DFT results

BaNb10SiO19 [P63] by r2SCAN => magnetic moment per formula unit 0.00 μB
HfNi3 [P63/mmc] by r2SCAN => magnetic moment per formula unit 0.00 μB
NiAs-type IrSn by r2SCAN => magnetic moment per formula unit 0.00 μB
Lu2O2(O2) [C2/m] by r2SCAN => magnetic moment per formula unit 0.00 μB
MoO3·H2O [P1] by r²SCAN+rVV10 => magnetic moment per formula unit 0.00 μB
CuIn2Al3O8 [Cm] by PBEsol => magnetic moment per formula unit 0.09 μB
Rb2HfI6 [Fm-3m] by r²SCAN+rVV10 => magnetic moment per formula unit 0.00 μB
MnZnSi [P4/nmm] by r2SCAN (remark: not the ground state) => magnetic moment per formula unit 2.21 μB